Simulation summary

crystal & symmetry & case & method & remark & result \\
\hline
C$_{12}$H$_{10}$Br$_2$ZnN$_2$O$_4$ & P-1 & - & MACE-MPA-0+D3(BJ) (machine-learned potential) & - & volume 11.5 Å³ per atom \\
caesium tellurate(013) slab & Pnma & - & r²SCAN & - & surface energy 0.22 J/m² \\
monoclinic ZrO2 & P21/c & Al on Zr's site next to Ca on Zr's site & HSE & the host may rearrange around Al_Zr–Ca_Zr(+1); a lower state of Al_Zr–Ca_Zr(+1) may be missing; the host may rearrange around Al_Zr–Ca_Zr(0) & transition level above valence band (+1/0) 0.60 eV; transition level below conduction band (+1/0) 4.60 eV \\
CaAcAlS4 & P21/m & - & r²SCAN & - & hole mass (along b) 0.35 m_e; hole mass (at 18° from [101]) 2.9 m_e; hole mass (at 6° from [10−1]) 4.6 m_e \\
Pd5Sn7 & I4mm & neutral Pd vacancy (5-fold site), 36-atom cell & rVV10 & - & density of states within about 0.4 eV of the Fermi level 0.381 states/eV per atom \\
BeAs2 & P21/c & at 300 K & r²SCAN & - & lattice thermal conductivity (a) 32 W/(m K); lattice thermal conductivity (b) 39 W/(m K); lattice thermal conductivity (c) 55 W/(m K) \\
Y3Ag2Au & P4/mmm & (001) surface, ending in Y over Ag and, on the other side, ending in Ag over Y & r²SCAN & - & mean surface energy 1.31 J/m²; mean tensile surface stress averaged over directions 1.1 N/m \\
Al-P-O glass (cation ratio Al:P = 79:21) & - & - & r2SCAN+rVV10 & a learned potential made the glass & electronic dielectric constant 2.55; static dielectric constant 6.86 \\
Fe3Ir & P4/mmm & - & r²SCAN & - & elastic constant (C11) 370 GPa; elastic constant (C12) 115 GPa; elastic constant (C13) 164 GPa; elastic constant (C33) 338 GPa; elastic constant (C44) 138 GPa; elastic constant (C66) 60.6 GPa \\
Y$_5$HfZn$_6$ & Immm & - & r²SCAN & - & volume 21.6 Å³ per atom \\
NiB$_4$ & R-3m & phosphorus substitutional on boron (P$_\text{B}$) (7-fold site), 1-in-52 replacement & SevenNet-l3i5 (machine-learned potential) & - & substitution energy -0.52 eV \\
CaAgZn & Pnma & - & r²SCAN & - & unscreened plasma energy of free electrons 5.17 eV; least unscreened plasma energy over polarisations 4.50 eV; lowest plasmon 9.07 eV; plasmonic quality −ε1/ε2 at 633 nm 0.84; sunlight absorbed by an opaque piece 27 %; daylight through a 10 nm film 31 % \\
NbNiSi & Pnma & - & r²SCAN & - & mean Bader charge (Nb) 1.13 e; mean Bader charge (Ni) -0.63 e; mean Bader charge (Si) -0.51 e \\
Cr$_2$VBO$_6$(10-1) slab & P2$_1$/c & - & r²SCAN & - & surface energy 1.67 J/m² \\
Pd$_5$PtAg$_6$ & Immm & - & r²SCAN & - & states at Fermi level with spin-orbit coupling 0.37 per eV per atom \\
palladium monoselenide & P6$_3$/mmc & - & vdW-DF3-opt2 & - & formation energy -0.26 eV per atom \\
cubic perovskite thallium manganese trichloride & Pm-3m & - & r2SCAN+U+rVV10 shifted to the HSE06 gap & - & onset of direct absorption at 10 per μm 5.65 eV; direct absorption at 589 nm 0.00 per μm; efficiency of an ideal solar cell 0.5 μm thick by direct absorption 0.0 % \\
SrSbO$_3$ & P2$_1$/c & - & r²SCAN & - & electrons per atom (filled shells, Sb 5s) 1.2; band centre from the valence band top (filled shells, Sb 5s) -7.53 eV; electrons per atom (filled shells, Sb 5p) 1.2; band centre from the valence band top (filled shells, Sb 5p) -5.79 eV; electrons per atom (filled shells, O 2p) 5.2; band centre from the valence band top (filled shells, O 2p) -3.77 eV \\
Hf$_2$ZrNi$_3$PdAs$_4$ & Pm & - & HSE & - & calculated band gap 0.00 eV \\
Rb$_2$AgVSe$_4$(100) slab & Fddd & film thickness 4.4 Å & HSE & - & largest spin moment on one atom 2.599 μB \\
MnPO3F·2H2O & P-1 & - & HSE & - & calculated least direct gap 5.38 eV \\
c-BN (110) with a PtSn$_2$ overlayer & - & - & r2SCAN with HSE06 band edges & this method failed its lab check & electron barrier 2.18 eV; hole barrier 3.60 eV \\
amorphous Fe60Co20P20 & - & - & r²SCAN & a learned potential made the glass; some cells are partly ordered & harmonic heat capacity (100 K) 0.245 J/(g K); harmonic heat capacity (150 K) 0.340 J/(g K); harmonic heat capacity (200 K) 0.391 J/(g K); harmonic heat capacity (250 K) 0.420 J/(g K); harmonic heat capacity (300 K) 0.438 J/(g K); harmonic heat capacity (400 K) 0.457 J/(g K) \\
Fe$_5$GaGe$_2$ & I4/mmm & - & LDA & - & lowest optical phonon at the zone centre (negative if imaginary) 133.2 cm⁻¹ \\
Cu$_2$HgSiTeS$_3$ & Cm & - & r²SCAN & - & band centre from the valence band top (filled shells, Te 5s) -11.67 eV; electrons per atom (filled shells, Te 5p) 4.6; band centre from the valence band top (filled shells, Te 5p) -3.13 eV; electrons per atom (filled shells, S 3p) 4.8; band centre from the valence band top (filled shells, S 3p) -4.21 eV \\
TiNb3W2Al2 & I4mm & - & GGA-PBEsol & - & formation energy -0.17 eV per atom \\
Sc$_2$RuIr & Fm-3m & - & r²SCAN & - & net magnetic moment 0.00 μB per atom \\
Pb$_4$SBr$_6$ & Cm & - & HSE & - & calculated band gap 2.87 eV \\
TiAuAl & P6$_3$/mmc & - & r²SCAN & - & quadrupole coupling size (Al) 12.0 MHz; highest NQR line (Al) 3.60 MHz \\
LiInSn2Se6 & Cc & (110) surface & r²SCAN & - & surface energy 0.19 J/m² \\
La2RuPt3As4 & P-4m2 & neutral La vacancy, 30-atom cell & r²SCAN & - & mean outward shift of the defect site's first shell of neighbours -0.014 Å; largest shift of a host atom 0.085 Å \\
C$_{20}$H$_{20}$MnN$_2$O$_8$ & P-1 & - & r2SCAN+rVV10 & - & field gradient Vzz (N) -7.93 ×10²¹ V/m²; field gradient's asymmetry (N) 0.26; quadrupole coupling size (N) 3.92 MHz; highest NQR line (N) 3.19 MHz; field gradient Vzz (Mn) 1.54 ×10²¹ V/m²; field gradient's asymmetry (Mn) 0.55 \\